First-principles data

According to DFT-r2SCAN, Co3NiRh4 (I4/mmm) has a mean Bader basin volume (Co) of 10.4 Å³, a mean Bader basin volume (Ni) of 10.6 Å³ and a mean Bader basin volume (Rh) of 14.9 Å³. According to r2SCAN+rVV10 shifted to the HSE06 gap, C6H11Cl2N3O10 (P-1) has an onset of direct absorption at 1 per μm of 4.75 eV, a computed onset above band gap of 0.05 eV, an onset of direct absorption at 10 per μm of 4.88 eV, a direct absorption at 589 nm of 0.00 per μm and an efficiency of an ideal solar cell 0.5 μm thick by direct absorption of 0.0 %. According to DFT-r2SCAN, orthorhombic ScZr (Pnma) has a permittivity at 633 nm (ε1) of 0.21 and a permittivity at 633 nm (ε2) of 23. According to r2SCAN+rVV10 with HSE06 band edges, a substitutional In impurity at the Cd site (In(Cd)) in rhombohedral ordered Mg0.5Cd0.5Te (R3m) has a unpaired electrons (charge +1) of 0.00, a unpaired electrons (charge 0) of 1 and a unpaired electrons (charge -1) of 0.00. According to DFT-r2SCAN, trigonal BaSnRuO6 (P-31c) has a field gradient Vzz (Ba) of 6.21 ×10²¹ V/m², a field gradient's asymmetry (Ba) of 0.68, a quadrupole coupling size (Ba) of 35.4 MHz, a highest NQR line (Ba) of 19.0 MHz, a field gradient Vzz (Sn) of 10.4 ×10²¹ V/m² and a field gradient's asymmetry (Sn) of 0.22. At the DFT-r2SCAN level, cubic ordered Ge0.125Si0.875 (P-43m) shows a volume of 20 Å³/atom. According to HSE03, Pd2GeSi (P21) has a computed band gap of 0.0 eV. According to r2SCAN+U shifted to the HSE06 gap, monoclinic CsCrUO6 (P2_1/c) has an onset of direct absorption at 1 per μm of 3.50 eV, a computed onset above band gap of 0.00 eV, an onset of direct absorption at 10 per μm of 4.49 eV, a direct absorption at 589 nm of 0.00 per μm and an efficiency of an ideal solar cell 0.5 μm thick by direct absorption of 1.2 %. According to r2SCAN+rVV10, trigonal BiSb2S3 (P-3m1) has an energy of formation of -0.3 eV/atom. According to r2SCAN and r2SCAN+rVV10, hexagonal Na3Ca3AlSb4 (P6_3mc) has a static permittivity of 14. According to DFT-r2SCAN, monoclinic Ca2AgScSe4 (P2/m) has an electron mass (along b) of 0.36 m_e, an electron mass (along [101]) of 0.48 m_e and an electron mass (along [10−1]) of 36 m_e. According to r2SCAN+U, orthorhombic yttrium orthocobaltite has a thermal expansion at 300 K (a) of 0.4 ppm/K, a thermal expansion at 300 K (b) of 9.1 ppm/K and a thermal expansion at 300 K (c) of 9.9 ppm/K. At the r2SCAN with spin–orbit coupling level, conduction electrons in tetragonal Ba2Ca2BiSbO (I4mm) (remark: The undoped crystal's own electrons and holes change the coefficient by 10 μV/K or more up to 10¹⁸ per cm³ at 600 K and up to 10¹⁹ at 900 K, and the second set's often at heavier doping and lower temperature too. Those values hang on the gap, and on giving electrons and holes the same relaxation time. r2SCAN usually makes a gap too narrow. HSE06 gives these bands a gap of 0.39 eV) shows a highest power factor over relaxation time (300 K) of 2.4 ×10¹⁰ W/(m K² s), a highest power factor over relaxation time (600 K) of 6.5 ×10¹⁰ W/(m K² s) and a highest power factor over relaxation time (900 K) of 11 ×10¹⁰ W/(m K² s). According to DFT-r2SCAN, monoclinic Sr2Ir2Ga2B (C2/m) has a volume of 21 Å³/atom. At the r2SCAN+U level, Sr2TiNbO6 (P4/mmm) shows a bulk modulus of 187 GPa. According to r2SCAN+rVV10 with HSE06 band edges, a substitutional F impurity at the Te site (F(Te)) in triclinic ZnIn2Te3Se (P1) (1a site at x = 0.64, y = 0.14, z = 0.26, growth conditions giving the lowest defect formation energy) has a formation energy with Fermi level at valence band top (charge +1) of 0.57 eV, a formation energy with Fermi level at valence band top (charge -1) of 2.28 eV, a formation energy with Fermi level at valence band top (charge -2) of 4.39 eV and a formation energy with Fermi level at valence band top (charge -3) of 6.49 eV. At the DFT-r2SCAN level, the 119Sn Mössbauer spectrum of trigonal ZnSnTeO6 (P321) shows an isomer shift against CaSnO3 or SnO2 (Sn) of 0.09 mm/s, a quadrupole splitting (Sn) of 0.31 mm/s, a field gradient Vzz (Sn) of -3.71 ×10²¹ V/m² and a field gradient's asymmetry (Sn) of 0.03. According to DFT-r2SCAN, tetragonal KGaTiO4 (I-4) has a density of 2.92 g/cm³, an energy above competing phases of 48 meV/atom and a cohesive energy of 5.40 eV/atom. At the DFT-r2SCAN level, CsRu(AsO4)2 (P-3) shows an electron density of states mass of 11 m_e, an effective density of conduction states at 300 K of 8.8e+20 per cm³, a distance to the next conduction band of its spin of 0.11 eV, a hole mass of 7.4 m_e, a hole density of states mass of 7.2 m_e and an effective density of valence states at 300 K of 4.8e+20 per cm³. At the r2SCAN+rVV10 level, monoclinic PuHCl6 (C2/c) shows a field gradient Vzz (H) of 0.63 ×10²¹ V/m², a field gradient's asymmetry (H) of 0.15, a quadrupole coupling size (H) of 0.043 MHz and a highest NQR line (H) of 0.034 MHz. At the r2SCAN+D3(BJ) level, trigonal NbTiSSe3 (P3m1) shows a volume of 21 Å³/atom. According to DFT-r2SCAN, orthorhombic MnTiN2 (Pnma) has a field gradient Vzz (Mn) of -0.95 ×10²¹ V/m², a field gradient's asymmetry (Mn) of 0.13, a quadrupole coupling size (Mn) of 7.57 MHz, a highest NQR line (Mn) of 2.26 MHz, a field gradient Vzz (Ti) of -1.81 ×10²¹ V/m² and a field gradient's asymmetry (Ti) of 0.87. According to DFT-r2SCAN, monoclinic Ti(PO4)F (C2/c) (T = 300 K) has a frequency below which heat is carried (50%) of 85 cm-1 and a frequency below which heat is carried (90%) of 289 cm-1. According to r2SCAN+U+rVV10, TlCrSnBr6 (P312) has an energy of formation of -0.9 eV/atom.